Computed values

[r²SCAN] tetragonal Ca1 O4 W1 (I4_1/a), using the r2SCAN-rVV10 relaxed structure (remark: of the electrons alone, at long wavelengths): refractive index = 1.91, birefringence = 0.0128 [lab value: refractive index 1.92 (at 430 nm), size of the birefringence 0.016 (scheelite, single crystal, at 589 nm)]
[r²SCAN] monoclinic Ag9 Ba1 Pd3 (C2/m): reflectance (450 nm) = 49 %, reflectance (550 nm) = 55 %, reflectance (633 nm) = 61 %, reflectance (650 nm) = 62 %
[r2SCAN with HSE06 band edges] rhombohedral Cl1 F6 Na3 Sn2 (R-3c), V_F center: transition level above valence band (+1/0) = 2.47 eV, transition level below conduction band (+1/0) = 1.77 eV
[DFT-LDA] CaRu2Ni3 (P6/mmm): density of states within about 0.4 eV of the Fermi level = 1.643 states/eV per atom, spin polarisation near the Fermi level = -12.33 %, largest spin moment on one atom = 0.320 μB
[r²SCAN] rhombohedral Mg1 Y1 Zn17 (R3m): shear modulus = 46.2 GPa, Young's modulus = 118 GPa, Poisson ratio = 0.27, density = 6.97 g/cm³, hydrostatic bulk modulus = 86.5 GPa, universal anisotropy index = 0.02
[r2SCAN+rVV10 with HSE06 band edges] tetragonal Al1 Cu1 Hg2 Se4 (I-4), Mg_Cu center, at the chemical potential limit most favorable to the defect: formation energy with Fermi level at valence band top (charge +1) = -0.46 eV, formation energy with Fermi level at valence band top (charge 0) = 0.41 eV
[PET-OMAD-S (machine-learned potential)] tetragonal Bi1 La2 O2 P1 Pd2 (P4mm), P = 5 GPa: lowest optical phonon at the zone centre (negative if imaginary) = -56.71 cm⁻¹
[r2SCAN + SOC] Y6FeTe2 (P-62m): spin magnetisation = 0.08 T